zinc blende InP (space group F-43m) by a model fitted to full electron-phonon transport (PBEsol, on bands fitted to HSE06's) => optimal orientation-averaged n-type S²σ from a model fitted to full e-ph matrix elements 16 μW/(cm K²)